| compound | space group | method | volumetric mass density [g cm⁻³] | energy relative to the most stable decomposition products [meV atom⁻¹] | cohesion energy [eV per atom] | D(EF) [per eV per atom] |
|---|---|---|---|---|---|---|
| GeHfRu₂ | #225 | r2SCAN | 12.54 | -83 | 6.40 | 0.01 |